Calculated properties

[r2SCAN] La2PtGe [P21/m]: bulk modulus K = 72 GPa
[r2SCAN] Al4 Cu1 Ga1 Se8 [P-4, No. 81]: bulk modulus K = 46 GPa
[r2SCAN] B1 Br1 C3 Cs1 F9 [P213, No. 198]: bulk modulus K = 8 GPa
[r²SCAN+U] F4 K1 Ti1 [Pnma, No. 62]: bulk modulus K = 36 GPa
[r2SCAN] Hf1 Ni2 Si2 [I4/mmm, No. 139]: bulk modulus K = 190 GPa
[r2SCAN] C4 Li4 Sn1 [P-3m1, No. 164]: bulk modulus K = 59 GPa
[r2SCAN] C2 Li1 Mg1 O3 Ta1 Ti2 [P63mc, No. 186]: bulk modulus K = 179 GPa
[r2SCAN] B5 Ca10 N15 Na1 Sr4 [P4/m, No. 83]: bulk modulus K = 79 GPa
[r2SCAN] Al2 O9 Y4 [P21/c, No. 14]: bulk modulus K = 130 GPa
[r²SCAN+rVV10] BaAl2S4 [I422]: bulk modulus K = 39 GPa
[r2SCAN] Ca1 O6 Pd1 Te1 [P-31c, No. 163]: bulk modulus K = 113 GPa
[r2SCAN] Ni1 O1 Te1 [P4/nmm, No. 129]: bulk modulus K = 80 GPa
[r²SCAN+rVV10] Ca2 Ni1 [Pnma, No. 62]: bulk modulus K = 26 GPa
[r2SCAN] V3W2B4C3 [P-6m2]: bulk modulus K = 331 GPa
[PET-OMAD-S (machine-learned potential)] Al7 As5 P2 [R3m, No. 160]: bulk modulus K = 72 GPa
[r2SCAN] Bi2 Hf4 Ir5 Rh1 Sb4 Ti2 [P21/m, No. 11]: bulk modulus K = 117 GPa
[PBEsol] BaCaCoNaN [Imma]: bulk modulus K = 50 GPa
[RPBE] gamma′-Ni3Al: bulk modulus K = 168 GPa [experiment: bulk modulus = 174 GPa]
[r2SCAN] Au3 Sc1 [Pmmn, No. 59]: bulk modulus K = 135 GPa
[r2SCAN] H6 Ni2 Sr1 [P6/mmm, No. 191]: bulk modulus K = 69 GPa
[r2SCAN] K9Sm3Si12O32F2 [P-1]: bulk modulus K = 56 GPa
[r2SCAN] Cu3 F6 K1 O8 P3 [C2/c, No. 15]: bulk modulus K = 33 GPa
[r²SCAN+rVV10] Li2Mg10N3F13 [I4/mmm]: bulk modulus K = 105 GPa
[r2SCAN] Ca2 Pd1 Sn8 [P4/mmm, No. 123]: bulk modulus K = 55 GPa
[r2SCAN] B1 Ta2 [I4/mcm, No. 140]: bulk modulus K = 261 GPa
[r2SCAN] Co1 Te2 [Pbcn, No. 60]: bulk modulus K = 77 GPa
[r2SCAN] CaPt4Au [F-43m]: bulk modulus K = 168 GPa
[r2SCAN] ThSiO4 [I41/amd]: bulk modulus K = 177 GPa
[r2SCAN] Hg3 Tl1 [Pm-3m, No. 221]: bulk modulus K = 27 GPa
[r2SCAN] Mg2PN3 [Cmc21]: bulk modulus K = 162 GPa
[LDA] Cd1 Pd5 [C2/m, No. 12]: bulk modulus K = 201 GPa
[r2SCAN] C1 Co3 Mn1 [Pm-3m, No. 221]: bulk modulus K = 212 GPa